We ran DFT-r2SCAN on NaLi3(NH2)4 (No. 82) and found that its vibrational free energy (50 K) is 181 meV/atom, its vibrational free energy (100 K) is 180 meV/atom, its vibrational free energy (200 K) is 174 meV/atom, its vibrational free energy (298 K) is 162 meV/atom, its vibrational free energy (600 K) is 99 meV/atom and its vibrational free energy (1000 K) is -28 meV/atom.
When Fe13Ge3 (No. 221) is calculated with DFT-PBEsol, the transport electron phonon coupling (carriers by spin, minority) is 0.64.
We ran DFT-r2SCAN on MnPb2 (No. 140) (keeping the MnSn2 lattice) and found that its mean distance to the nearest neighbour is 2.866 Å and its mean distance from the Pb site to its 15 nearest neighbours is 3.330 Å.
We ran r2SCAN+rVV10 on YMnB (No. 129) and found that its mean interband ε2 from 800 to 2500 nm is 24.